Sm(NH2SO3)3·2H2O (space group P-1) by r2SCAN+rVV10 => hole mass (along b) 9.0 m_e, hole mass (at 22° from a) 35 m_e, hole mass (at 22° from the normal to the ab plane) 47 m_e
ordered Ga0.5Al0.5Te (space group Pnma) by r2SCAN+rVV10 => energy above hull 94 meV/atom, cohesive energy 3.29 eV/atom, density 4.96 g/cm³, formation energy with spin-orbit coupling -0.337 eV/atom
La2Pd2In3 (space group C2/m) by r2SCAN meta-GGA (remark: metallic, and in good metals electrons carry most of the heat) => bulk over shear modulus 3.14, longitudinal sound speed 3.63 km/s, transverse sound speed 1.71 km/s, mean sound speed 1.93 km/s, Debye temperature 199 K, minimum lattice thermal conductivity 0.47 W/(m K)
MgHgSnS4 (space group Imma) by r2SCAN meta-GGA => electron mass (along a) 0.13 m_e, electron mass (along c) 0.13 m_e, electron mass (along b) 0.17 m_e
Nb3VO10 (space group P1), (001)-plane biaxial strain: +1.6%, cell clamped out of plane by PET-OMAD-S (machine-learned potential) => energy relative to the unstrained cell 4.682 meV/atom, mean in-plane stress, positive in tension 3.840 GPa
amorphous silicon-boron-carbon (19 at.% Si, 38 at.% B and 43 at.% C, 2.527 g/cm3) by r2SCAN+rVV10 (remark: a learned potential made the glass) => electronic dielectric constant 8.82, static dielectric constant 12.8
Im-3m V(100) on P3121 Te(10-10) by r2SCAN+rVV10 with HSE06 band edges (remark: this method failed a lab check: a barrier's change between two metals on one substrate) => electron barrier 0.30 eV, hole barrier 0.11 eV
BaPtSe6 (space group P-1) by HSE06 hybrid DFT => volume 35 Å³ per atom